In experiments on Na0.5Bi2.5Nb2O9 (alloy, Aurivillius, Cmc21), the optical gap is 3.46 eV (ceramic, 298 K, Tauc-Lorentz gap, spectroscopic ellipsometry). At the G0W0@r2SCAN level, NaBi5Nb4O18 [Cm, #8] shows a computed band gap by G0W0 of 4.22 eV.

At the TASK level, KAuSeS [Pmc21, #26] shows a computed band gap of 1.40 eV.